Calculated properties

[r²SCAN] Al₂Ni₈Si (space group P4/mmm), (102) slab: surface energy σ = 2.34 J/m^2
[r2SCAN+rVV10] Np₃ScRb₄S₈ (space group R3̄m): 300 K effective density of valence-band states N_V = 5.6e+19 per cm³, valence-band separation E_v1 − E_v2 within the VBM spin channel = 0.00 eV, energy offset to the valence-band maximum of the other spin channel = 2.18 eV
[r²SCAN] VCuLiO₄ (space group Imma), (121) slab, O termination above a half-occupied layer of Li and 3 O, from the bulk band edges: surface IP = 6.59 eV
[r2SCAN with independent particles and HSE06's gap, at long wavelengths] scheelite-type PbWO4 (space group I41/a), on the r2SCAN structure: index of refraction = 2.17, Δn = 0.0577 [measured: refractive index 2.2 (single crystal, at 510 nm), size of the birefringence 0.08 (stolzite, at 589 nm)]
[r²SCAN] AlBiAg₂S₄ (space group Pmn2₁), Pb_Ag, 1 out of 8: a = 9.075 Å, b-axis lattice constant = 6.743 Å, lattice constant c = 6.367 Å, mean distance between the dopant and its 4 nearest neighbours = 2.848 Å, atomic volume change ΔΩ/Ω_0 = 1.891 %
[r²SCAN] Ir (space group R3̄m): Fermi-level density of states g(E_F) in the presence of SOC = 0.83 per eV per atom, E_coh (SOC) = 6.22 eV/atom [measured: Ir (Fm-3m): cohesive energy 159.9 kcal/mol (heat of atomization)]
[G0W0 with spin-orbit coupling] defect chalcopyrite Al₂CdS₄ (space group I4̄): theoretical band gap E_g = 4.66 eV [measured: band gap 4.2 eV (tetragonal, approximate)]
[N12-SX] Al3B5Sb5As3 (space group P3m1): density of states N(E) averaged over approximately E_F ± 0.4 eV = 0.100 states/eV per atom